Computed values

[r²SCAN] MnTiVSe4 in Cm: phonon contribution to the entropy (T = 50 K) = 21.7 J/(mol K), phonon contribution to the entropy (T = 100 K) = 77.7 J/(mol K), phonon contribution to the entropy (T = 200 K) = 171.5 J/(mol K), phonon contribution to the entropy (T = 298 K) = 235.2 J/(mol K), phonon contribution to the entropy (T = 600 K) = 353.5 J/(mol K), phonon contribution to the entropy (T = 1000 K) = 441.7 J/(mol K)
[r²SCAN] AlInTi₄C₂ in P6̄m2: ΔE_hull = 4 meV/atom, cohesive energy = 5.78 eV atom⁻¹, total DOS at the Fermi energy = 0.30 per eV per atom, unenhanced Sommerfeld coefficient γ = 5.60 mJ/(mol K²), mass density = 5.14 g/cm3
[PBEsol+DMFT] HfTaV2S8 in P2/m, sheet, 2 layers: electronic specific heat coefficient = 58.87 mJ/(mol K²)
[r²SCAN+rVV10] GaIn₃Sb₄ in I4̄2m: phonon contribution to the entropy (T = 50 K) = 62.4 J/(mol K), phonon contribution to the entropy (T = 100 K) = 144.8 J/(mol K), phonon contribution to the entropy (T = 200 K) = 262.4 J/(mol K), phonon contribution to the entropy (T = 298 K) = 337.6 J/(mol K), phonon contribution to the entropy (T = 600 K) = 474.4 J/(mol K), phonon contribution to the entropy (T = 1000 K) = 576.0 J/(mol K)
[r²SCAN] CaLaAgZn in F-43m: ΔE_hull = 11 meV/atom, cohesive energy = 2.89 eV atom⁻¹, total DOS at the Fermi energy = 0.64 per eV per atom, unenhanced Sommerfeld coefficient γ = 6.08 mJ/(mol K²), mass density = 5.64 g/cm3
[r²SCAN] Zn₂Ag₂Mg in P4/mbm: ΔE_hull = 82 meV/atom, cohesive energy = 2.12 eV atom⁻¹, total DOS at the Fermi energy = 0.19 per eV per atom, unenhanced Sommerfeld coefficient γ = 2.25 mJ/(mol K²), mass density = 7.29 g/cm3
[PBEsol+DMFT] NiVAs in P6̄2m: electronic specific heat coefficient = 12.966 mJ/(mol K²)
[r²SCAN] InPdMg₂ in P4/mmm: ΔE_hull = 0.0 meV/atom, cohesive energy = 2.94 eV atom⁻¹, total DOS at the Fermi energy = 0.25 per eV per atom, unenhanced Sommerfeld coefficient γ = 2.36 mJ/(mol K²), mass density = 5.90 g/cm3